We ran r²SCAN on CaZr4Ru5 in P4/mmm and found that its field gradient Vzz (Ca) is -1.55 ×10²¹ V/m², its field gradient's asymmetry (Ca) is 0.00, its quadrupole coupling size (Ca) is 1.53 MHz and its highest NQR line (Ca) is 0.328 MHz.
We ran r²SCAN on Au4Zn3 in R-3m and found that its resistivity times mean free path along worst axis is 10.8 ×10⁻¹⁶ Ω m².